Q: What does r²SCAN+D3(BJ)+SOC give for Ta3B2 (P4/mbm)?
A: The N(E) within ~0.2 eV of EF is 0.245 states/eV per atom.

Task: estimate the DFT-r2SCAN result for LaScMg4 (Cm).
Answer: average volume per atom 25.9 Å³ per atom

Q: What does r²SCAN+rVV10 give for Bi7La2O14 (P1, no. 1)?
A: The electron effective mass at 3° from the a axis is 2.7 m_0 and the effective electron mass at 14° to the b* axis is 7.4 m_0.

Task: estimate the HSE06+D3 result for BaCdPo2 (Pnma, no. 62).
Answer: formation energy from the elements -1.05 eV/atom

Task: estimate the DFT-r2SCAN result for Zr3Pd4Sb2As2 (I-42m).
Answer: average volume per atom 21.6 Å³ per atom

Q: What does DFT-PBEsol give for InS3Y (R3c, no. 161)?
A: The average volume per atom is 23.4 Å³ per atom.

Q: What does DFT-r2SCAN give for IrPt3 (Pm-3m, no. 221)?
A: The intrinsic resistivity at 300 K is 9.1 μΩ-cm.

Task: estimate the r²SCAN+rVV10 result for cubic Si(100) covered by cubic LiF(100), lattice match 3.
Answer: closest atomic contact across the interface 1.73 Å and potential step due to the interface dipole -1.71 eV

Task: estimate the DFT-r2SCAN result for As2BaOZr2 (P4/mmm, no. 123).
Answer: volume-specific absorption cross-section σ_abs/V of a small sphere in H₂O (400–700 nm) 11 μm²/μm³ and volume-specific absorption cross-section σ_abs/V of a small sphere in H₂O (700–1350 nm) 8.8 μm²/μm³

Q: What does DFT-r2SCAN give for CuSnZr (Pnma, no. 62)?
A: The reflectance (λ = 450 nm) is 46 %, the reflectance (λ = 550 nm) is 45 %, the reflectance (λ = 633 nm) is 46 % and the reflectance (λ = 650 nm) is 47 %.

Task: estimate the a dielectric-dependent hybrid with spin–orbit coupling result for SrHfO3/YLuO3 on Sr0.5Pb0.5Zr0.75Ge0.25O3(001).
Answer: ΔEv (first layer relative to the second layer) -0.921 eV, calculated energy gap of the first layer 6.391 eV and calculated energy gap of the second layer 6.369 eV

Q: What does AM05 give for Ga_{Mn} in tetragonal F3KMn (I4/mcm, no. 140) (1 in 8)?
A: The net magnetic moment of the simulation cell (spin only) is 4 μB and the maximum atom-resolved spin moment is 4.516 μB.

Q: What does DFT-HSE06 give for MnRh5S8 (F-43m, no. 216)?
A: The calculated direct gap Eg^dir is 1.11 eV.

Q: What does r²SCAN+rVV10 give for C32H22CuN8O4S4 (P1, no. 1)?
A: The hole effective mass at 14° from [011] is 7.6 m_0 and the hole effective mass at 6° from [01−1] is 14 m_0.

Task: estimate the r²SCAN, of the electrons alone, at long wavelengths result for β-BiNbO4.
Answer: index of refraction 2.400 and birefringence 0.118

Q: What does DFT-r2SCAN give for MgN2Zr (R-3m, no. 166)?
A: The unit-cell edge length a is 3.212 Å, the unit-cell edge length c is 15.37 Å, the crystallographic density Dx is 5.207 g cm⁻³, the average nearest-neighbor distance is 2.238 Å, the distance from zirconium to the closest atom in its first coordination shell is 2.222 Å and the longest Zr–neighbour distance in the first coordination sphere is 2.222 Å.